Within PW91, Fe2CoPt2Cu3 (space group Pmm2) (remark: another spin order may be lower) is found to have a magnetic moment of 8.35 μB/formula unit.
Within rev-vdW-DF2, SrRuFeO6 (space group P312) (remark: doubtful: the run may have ended in a false, metastable or unconverged electronic or spin state) is found to have a net magnetic moment per f.u. of 0.00 μB.
Within r2SCAN, Ca3MnNi8 (space group R3m) is found to have a total magnetic moment per formula unit of 6.59 μB.
Within r2SCAN, Y8PtGa2 (space group No. 12) is found to have a magnetic moment per formula unit of 0.00 μB.
K2In7 (space group P-3m1) was studied in r2SCAN, where its net magnetic moment equals 0.00 μB per formula unit.
Sc2Hf3Ge4 (space group No. 14) was studied in r²SCAN+rVV10, where its net magnetic moment per f.u. equals 0.00 μB.
CoCu (space group No. 166) was studied in PBE (remark: other calculations of this phase find no net moment), where its total magnetic moment per formula unit equals 1.56 μB.
La3CO2 (space group No. 164) was studied in r²SCAN+rVV10, where its magnetic moment equals 0.00 μB/formula unit.
Sc2CuGeO5 (space group No. 156) was studied in revTPSS (remark: another spin order may be lower), where its magnetic moment equals 0.88 μB/formula unit.
Within PBE, La10MnGa3 (space group P63/mmc) (remark: another spin order may be lower) is found to have a magnetic moment per formula unit of 1.71 μB.
Within r2SCAN, La3GaC (space group No. 12) is found to have a magnetic moment of 0.51 μB/formula unit.
Within HSE06, Ca2IrInO6 (space group No. 12) (remark: another spin order may be lower) is found to have a net moment of 2.0 μB/formula unit.
InWO4 (space group No. 12) was studied in PBEsol, where its total magnetic moment equals 0.00 μB per formula unit.
Within r²SCAN+rVV10, Ba2PI (space group No. 166) is found to have a net moment of 0.00 μB/formula unit.
B2 YZn (space group Pm-3m) was studied in r2SCAN, where its net magnetic moment equals 0.00 μB per formula unit.
Within r²SCAN+U, alpha-BiFeO3 is found to have a total spin moment of 0.00 μB/formula unit.